DFT results

Q: What does r2SCAN give for Ti3Ge2 (P4/mbm) (remark: the magnetic order is undecided)?
A: The maximum magnetic moment on an individual atom is 0.37 μ_B, the magnetization is 0.00 T, the modulus of the electron spin polarization P(E_F) is 0.00 % and the energetic preference for ferromagnetism over the lowest-lying alternative ordering is -3 meV per magnetic atom.

Task: estimate the HSE06 result for C11H13Cl2N3O8 (P21).
Answer: theoretical energy gap 3.65 eV

Q: What does r²SCAN+rVV10 give for BiCdBaF (P4/nmm)?
A: The stiffness coefficient c11 is 92.8 GPa, the stiffness coefficient c12 is 20.3 GPa, the stiffness coefficient c13 is 31.5 GPa, the stiffness coefficient c33 is 46.5 GPa, the stiffness coefficient c44 is 21.8 GPa and the stiffness coefficient c66 is 19.0 GPa.

Q: What does DD-r²SCANH with spin-orbit coupling give for MgAlAsSe (R3m)?
A: The energy by which the lowest direct gap exceeds the band gap with the DD-r2SCANH functional is 0.08 eV.